Calculated properties

compound, symmetry, case, functional, paramagnetic DMFT energy gap in a low-energy model of the frontier bands [eV], single-axis long-lived local moment of the paramagnetic phase with the frontier bands treated in DMFT [Bohr magnetons], instantaneous local magnetic moment along one axis from DMFT on the frontier bands [Bohr magnetons]
CoSbOF3, "C2/m, #12", kelvin: 600, "PBEsol+DMFT on the frontier bands at 600 K, paramagnetic", 4.5, 3, 3